Computed values

We ran HSE06 hybrid DFT on a chlorine interstitial defect in melt-quenched amorphous W0.25O0.75 (remark: this method missed its lab check; a learned potential made the glass; often inside a band) and found that its σ[ε_vert(0→-1) − E_VBM] over sites is 0.54 eV.